{"formula": "CeK2Si6O15", "sg": "C2/c", "xc": "r²SCAN", "shear modulus [GPa]": 19.6, "Young's modulus of elasticity [GPa]": 51.5, "lateral contraction ratio ν": 0.31, "crystal density [g/cm³]": 3.08, "bulk modulus (K) [GPa]": 45.1, "Ranganathan–Ostoja-Starzewski anisotropy index": 3.9}
{"formula": "AlGa3Ni4", "sg": "R3", "xc": "r²SCAN", "shear modulus [GPa]": 75.5, "Young's modulus of elasticity [GPa]": 197, "lateral contraction ratio ν": 0.30, "crystal density [g/cm³]": 8.04, "bulk modulus (K) [GPa]": 168, "Ranganathan–Ostoja-Starzewski anisotropy index": 0.08}